Simulation summary

* PtRh2LaB (P4/mmm): DFT (r2SCAN) principal component of the electric field gradient at the lanthanum site 3.91 ×10²¹ V/m², (Vxx − Vyy)/Vzz at the La site 0.00, size of the La NMR quadrupolar coupling CQ 19.5 MHz, highest-frequency La NQR line 4.18 MHz, (Vxx − Vyy)/Vzz at the Rh site 0.90
* Ge3As2Te6 (R3m), electron carriers: HSE06+SOC Seebeck coefficient S at T = 900 K and doping concentration 1e+18 cm⁻³ 22 μV K⁻¹
* 1L-In2Se3-tet/1L-MoTe2: HSE06 with r2SCAN's spin-orbit shift theoretical energy gap of MoTe2 1.37 eV, theoretical energy gap of In2Se3-tet 1.50 eV
* Sn2Rh2Sr (I4/mmm): DFT (PBEsol) lowest zone-center optical phonon frequency (negative if imaginary) 89.29 cm-1, 300 K lattice-scattering resistivity in the basal plane 25.77 μΩ cm, phonon resistivity ρph parallel to c at T = 300 K 12.57 μΩ cm, λ 0.239, mean free path of electrons at 300 K 11.81 nm
* TiSiC2 (R3m), vanadium on the titanium site (site 2 of 2), 1 in every 8 substituted: revTPSS (remark: doubtful) net spin magnetisation per cell 0.263 μB, largest atomic spin magnetic moment 0.039 μB
* YLaTe2F2 (P2/m): DFT (PBEsol) harmonic average of the effective mass of holes over crystal directions 0.377 m_0, Hill shear modulus 16.45 GPa, isotropic Young's modulus in the Voigt–Reuss–Hill (VRH) scheme 44.90 GPa, Γ-point frequency of the computational cell's topmost phonon branch 412.7 cm-1, Poisson's ratio (Voigt–Reuss–Hill average) 0.365, polycrystalline P-wave velocity 3.703 km s⁻¹
* amorphous Zr60La40 oxide: r2SCAN+rVV10 (remark: a learned potential made the glass; this method failed its lab check; its conductivities tend to be low) thermal conductivity at 600 K from Allen-Feldman theory 0.954 W/mK
* Rh4Ga2FeCu5O13 (P-6m2): r2SCAN+U shear elastic modulus 50 GPa, Young's modulus 137 GPa